B2 TiNi (Pm-3m); LDA; volume of the unit cell (2 atoms) 25.34 Å³
Ba$_2$Sr$_4$PbFe$_4$O$_{10}$Br$_6$ (#115); r²SCAN+U; volume of the unit cell 542.7 Å³; number of atoms in the cell 27
Cu3Au-type Ni$_3$Mn; PBEsol; volume of the unit cell (4 atoms) 43.01 Å³
iridium aluminum fluoride (IrAlF$_6$) (#148); PET-OMat-S (machine-learned potential); volume of the unit cell (hexagonal axes, 24 atoms) 289.2 Å³